Calculated properties

crystal & symmetry & system & functional & SOC-included HSE06 gap of the input bands [eV] \\
\hline
Ga$_{2}$GeS & #122 & temperature: 900, bands: hse06, carriers: holes, doping: 19 & r2SCAN's bands fitted to HSE06's (with spin-orbit coupling) & 1.45 \\
tetragonal cadmium diphosphide & - & - & r2SCAN's bands fitted to HSE06's (with spin-orbit coupling) & 2.12 \\
NaMg(SO$_{4}$)F·2H$_{2}$O & #11 & - & r2SCAN's bands fitted to HSE06's (with spin-orbit coupling) & 7.05 \\
Zn$_{2}$GeAs$_{2}$I$_{2}$ & #115 & temperature: 600, bands: hse06, carriers: electrons, doping: 19 & r2SCAN's bands fitted to HSE06's (with spin-orbit coupling) & 1.11 \\
BeAs$_{2}$ & #98 & - & r2SCAN's bands fitted to HSE06's (with spin-orbit coupling) & 1.59 \\
Na$_{2}$AuP & #63 & temperature: 600, bands: hse06, carriers: electrons, doping: 19 & r2SCAN's bands fitted to HSE06's (with spin-orbit coupling) & 0.68 \\
ordered Mg$_{0.2}$Zn$_{0.8}$Te & #156 & - & r2SCAN's bands fitted to HSE06's (with spin-orbit coupling) & 1.99 \\
BaAu$_{2}$S$_{2}$ & #141 & temperature: 600, bands: hse06, carriers: holes, doping: 19 & r2SCAN's bands fitted to HSE06's (with spin-orbit coupling) & 2.35 \\
Se5S & C2 & temperature: 600, bands: hse06, carriers: holes, doping: 19 & r2SCAN's bands fitted to HSE06's (with spin-orbit coupling) & 1.87 \\
ordered Mg$_{0.2}$Zn$_{0.8}$Se & #156 & - & r2SCAN's bands fitted to HSE06's (with spin-orbit coupling) & 2.32 \\
SrCu$_{2}$GeS$_{4}$ & #121 & - & r2SCAN's bands fitted to HSE06's (with spin-orbit coupling) & 1.87 \\